Calculated properties

Formula & Space group & Method & Remark & Magnetic moment [μB/formula unit] \\
\hline
MnCu3Zn4 & #123 & DFT-r2SCAN & doubtful: it relaxed to a cell whose proportions differ from the given one's by over 8%; another spin order may be lower & 3.78 \\
lead disulfide (PbS2) & #164 & r²SCAN+rVV10 & - & 0.00 \\
nickel orthotitanate (Ni2TiO4) & #227 & r²SCAN+U & - & 4.00 \\
In2Ti3VO9 & #12 & PBE+U & another spin order may be lower & 1.01 \\
Cu2Mn2AsPb & #99 & DFT-r2SCAN & another spin order may be lower & 8.41 \\
LiTi2O4 spinel & - & DFT-r2SCAN & the magnetic order is undecided & 0.58 \\
TiBiFe2O6 & #12 & DFT-PBEsol & not the ground state & 4.12 \\
lead ferrotantalate (Pb2FeTaO6) & #123 & PBE+U & not the ground state & 5.00 \\
kesterite Na2ZnSnS4 & - & r²SCAN+rVV10 & - & 0.00 \\
BaCa2P2 & #164 & r²SCAN+rVV10 & - & 0.00 \\
Y7Rh3 & #186 & DFT-r2SCAN & - & 0.31 \\
Li8CuN3 & P6/mmm & r²SCAN+rVV10 & - & 0.00 \\
AgIn2AsTe2 & #119 & DFT-r2SCAN & - & 0.00 \\
Li2BaSn2Te4 & #166 & r²SCAN+rVV10 & - & 0.00 \\
RbFeO3 & #62 & DFT-r2SCAN & - & 0.00 \\
Cu2NiSiO4 & #10 & DFT-HSE06 & other calculations of this phase find no net moment & 2.0 \\
ThI3Br & #76 & r²SCAN+rVV10 & - & 0.00 \\
Cs4CrS4 & #121 & DFT-HSE06 & another spin order may be lower & 2.00 \\
KNdO2 & R-3m & DFT-r2SCAN & 4f moments left out & 0.00 \\
Hf3ZrH4 & #65 & DFT-r2SCAN & - & 0.00 \\
Fe12NiPd3 & #221 & revTPSS & another spin order may be lower & 35.87 \\
ScAg2Al & #225 & DFT-PBE & - & 0.00 \\
Cu3CdTi4O12 & Im-3 & r²SCAN+U & - & 0.00 \\
MnCoIn & I4mm & DFT-PBEsol & another spin order may be lower & 4.88 \\